Simulation summary

Er₂Zn₁₇ [R3̄m, No. 166] by DFT-r2SCAN => unscreened Drude plasma energy 4.50 eV, smallest principal value of unscreened ħω_p 4.42 eV, lowest plasmon frequency 12.62 eV, −ε1/ε2 at 633 nm 0.03, percentage of solar radiation absorbed by an opaque slab 35 %, luminous transmittance T_lum for a 10 nm thin film 14 %